First-principles data

r2SCAN+rVV10 run on NiInSb2(112) [I-42d, no. 122], without spin polarization finished: surface energy = 0.4 J/m2
DFT-PBEsol run on LaAuSn(11-20) [P63mc, no. 186], 9.5 Å thin film finished: surface energy = 1.2 J/m2
DFT (r2SCAN) run on Fe13Pt3(010) [Amm2, no. 38] finished: surface energy = 2.3 J/m2
DFT (LDA) run on Ni5Rh4(101) [I4/mmm, no. 139] finished: surface energy = 2.8 J/m2
DFT (r2SCAN) run on Sr3Cu8Sn4(10-10) [P63mc, no. 186] finished: surface energy = 0.9 J/m2
DFT (r2SCAN) run on TiSiNbGe3(100) [C2, no. 5], 4.3 Å thin film finished: surface energy = 1.2 J/m2
r2SCAN+rVV10 run on Rh4GeSbAs2 [Pm], (101) surface finished: surface energy = 1.5 J/m2
DFT (r2SCAN) run on Ta3AlC(023) [Cmcm, no. 63] finished: surface energy = 2.9 J/m2
DFT (r2SCAN) run on RbVO2(SeO4)·3H2O(100) [P21, no. 4], outermost layer H, subsurface O and O finished: surface energy = 0.3 J/m2
DFT (r2SCAN) run on Ti10CoAs5(321) [I422, no. 97] finished: surface energy = 1.8 J/m2
DFT (r2SCAN) run on PaSc3Ir3PtSb3Te(11-23) [R3m, no. 160] finished: surface energy = 1.3 J/m2
DFT (r2SCAN) run on SrRhPt(001) [Imma, no. 74], outermost layer half a plane of Rh, subsurface Sr finished: surface energy = 1.4 J/m2
r2SCAN+rVV10 run on Ge(TeO3)2 [P21/c], (011) surface finished: surface energy = 0.7 J/m2
DFT (r2SCAN) run on ZrRhBi(100) [F-43m, no. 216], outermost layer half a plane of Rh, subsurface ZrBi finished: surface energy = 1.5 J/m2
HISS run on IrPt8(110) [I4/mmm, no. 139], 11.7 Å thin film (remark: doubtful: it includes the strain energy of another functional's geometry) finished: surface energy = 2.0 J/m2
DFT (r2SCAN) run on SrMg11Pt(001) [C2/m, no. 12] finished: surface energy = 0.8 J/m2
DFT (r2SCAN) run on Ba3IrN3 [P63/m], (0001) surface finished: surface energy = 0.5 J/m2
r2SCAN+rVV10 run on NF3(11-20) [R3m, no. 160] finished: surface energy = 0.1 J/m2
DFT (r2SCAN) run on GdPd2Ag(100) [P4/mmm, no. 123] finished: surface energy = 1.1 J/m2
hybrid DFT (HSE06) run on Co3Ni3Cu(0001) [P63/m, no. 176], 10.0 Å thin film (remark: doubtful: it includes the strain energy of another functional's geometry) finished: surface energy = 1.4 J/m2
DFT (r2SCAN) run on B2 RhZn(110), 14.7 Å thin film finished: surface energy = 1.9 J/m2
DFT (r2SCAN) run on FeCo4Al(0001) [P3m1, no. 156] finished: surface energy = 2.4 J/m2